Calculated properties

crystal; symmetry; system; functional; result
VFeRh4Zn2; P4/mmm; -; r2SCAN; "field gradient Vzz (Rh) 2.98 ×10²¹ V/m²; field gradient's asymmetry (Rh) 0.97"
monoclinic NaLiH₄O₂BrI; Pm, no. 6; P = 2 GPa; r2SCAN+D3(BJ); "lowest optical phonon at the zone centre (negative if imaginary) 64.16 cm⁻¹; mean electronic relative permittivity 2.917; long-wavelength refractive index (mean over directions) 1.708"